At the DFT (r2SCAN) level, the (100) surface of BaIn3Bi (I4mm) (7.3 Å film) (remark: doubtful: the cells may differ in a second way, such as a distortion that only some of them made, so their differences needn't come from the stated change) shows a surface energy per unit area of 0.41 J/m².

At the DFT (r2SCAN) level, the (131) surface of Tb3GaO6 (Cmc21) shows a surface energy per unit area of 1.42 J/m².

According to DFT (r2SCAN), the (100) surface of FeAsSe (P21/c) (no spin) has a surface energy per unit area of 0.96 J/m².

At the DFT (r2SCAN) level, the (100) surface of NdN (Fm-3m) shows a surface energy per unit area of 0.87 J/m².

At the vdW-DF3-opt1 level, the (010) surface of NbV2C (Cmcm) (13.2 Å film) (remark: doubtful: it includes the strain energy of another functional's geometry) shows a surface energy per unit area of 3.16 J/m².

According to DFT (r2SCAN), the (100) surface of Ta2Pd (P4/nmm) (8.2 Å film) has a surface energy per unit area of 2.76 J/m².

At the MACE-MPA-0 (machine-learned potential) level, the (110) surface of KNa2Sb (Fm-3m) (5.4 Å film) shows a surface energy per unit area of 0.25 J/m².

According to DFT (r2SCAN), the (0001) surface of TbTc2 (P63/mmc) (ending in half a plane of Tc over Tb) has a surface energy per unit area of 1.81 J/m².

At the DFT (PBEsol) level, the (001) surface of V8ReGe (P2/m) shows a surface energy per unit area of 2.63 J/m².

According to DFT (r2SCAN), the (01-13) surface of ScW2Re2C4 (P3m1) has a surface energy per unit area of 2.70 J/m².

According to DFT (r2SCAN), the (11-20) surface of Ga3O3(AsO4) (R3m) has a surface energy per unit area of 1.71 J/m².

At the DFT (r2SCAN) level, the (010) surface of Zn7Ga24O4N26 (Imm2) (remark: may be polar) shows a surface energy per unit area of 0.61 J/m².